Simulation summary

According to PET-MAD-S 1.6 (machine-learned potential), Ga4SbAs3 (No. 156) has a unit-cell volume of 194.6 Å³, a number of formula units Z of 1 and a volume per atom of 24.32 Å³.